Calculated properties

Crystal; Symmetry; Method; Correction by diffusion Monte Carlo to the cohesive energy [eV per atom]
orthorhombic TeSeO4; #26; diffusion Monte Carlo on cohesion (with LDA's fixed nodes, against r2SCAN+rVV10); -0.31
tetragonal Be2CaN2; #140; diffusion Monte Carlo on cohesion (with LDA's fixed nodes, against r2SCAN); -0.21
rhombohedral Sc2O3; #167; diffusion Monte Carlo on cohesion (with LDA's fixed nodes, against r2SCAN); -0.12